crystal	symmetry	system	method	surface formation energy [J m⁻²]
tetragonal pentamolybdenum trisilicide(411) surface	-	-	r²SCAN	2.6
Sc2InAl2N5	Imm2	(010) surface, 4.4 Å film	MACE-MPA-0 (machine-learned potential)	0.8
LaOF	Pnma	(001) surface	r²SCAN	0.9
rock-salt BaSe	Fm-3m	(110) surface, ending in BaSe over BaSe	r2SCAN+rVV10	0.8